Calculated properties

1. ZrSiO4 in I41/amd, vacancy of Si next to interstitial H: PBE0 (remark: v_Si can rearrange into a lower defect) binding energy of the complex ((Vac_Si–H_i)^3- formed from Vac_Si^4- + H_i^+, positive means attraction) 3.62 eV
2. α-alumina, substitutional La on the Al site complexed with the Cu interstitial: r2SCAN (remark: La_Al–Cu_i(+2) is lower with its parts further apart) binding energy of the complex ((La_Al–Cu_i)^2+ formed from La_Al^0 + Cu_i^2+, positive means attraction) 0.26 eV